Computed values

* CaMoN3 (space group No. 12), at a temperature of 600 K: r2SCAN CV 2.70 MJ/(m³ K)
* Cs2NiFe(CN)6 (cesium nickel ferrocyanide) (space group No. 225), at a temperature of 300 K: r2SCAN CV 1.78 MJ/(m³ K)